DFT results

We ran DFT-r2SCAN on CuZn2(PO4)2 in P-1, triclinic and found that its rms displacement u_rms of P along [100] at T = 298 K is 0.064 Å, its u_rms(P) along b at 298 K is 0.071 Å, its rms displacement of P along c at 298 K is 0.074 Å, its rms displacement u_rms of O along [100] at T = 298 K is 0.085 Å, its u_rms(O) along b at 298 K is 0.089 Å and its rms displacement of O along c at 298 K is 0.096 Å. When ordered In1.5Al0.5O3 in R-3, rhombohedral is calculated with DFT-r2SCAN, the rms displacement of In along c at 298 K is 0.063 Å, the root-mean-square displacement of indium perpendicular to the c axis at 298 K is 0.060 Å, the rms displacement of Al along c at 298 K is 0.064 Å, the root-mean-square displacement of aluminum perpendicular to the c axis at 298 K is 0.062 Å, the rms displacement of O along c at 298 K is 0.073 Å and the root-mean-square displacement of oxygen perpendicular to the c axis at 298 K is 0.070 Å.